First-principles data

| Compound | Space group | Functional | Result |
|---|---|---|---|
| cubic double perovskite Ba2ZnWO6 | - | r2SCAN | unit cell volume (Z = 4) 537.2 Å³ |
| Sc-Co-Pb compound ScCo2Pb | Fm-3m | LDA | unit cell volume (16 atoms) 232.3 Å³ |
| nickel titanium oxide NiTi2O5 | Cmcm | r2SCAN+U | unit cell volume (32 atoms) 362.9 Å³ |
| Al3P2As | P-3m1 | PBEsol | unit cell volume (Z = 1) 100.0 Å³; volume per atom 16.67 Å³ |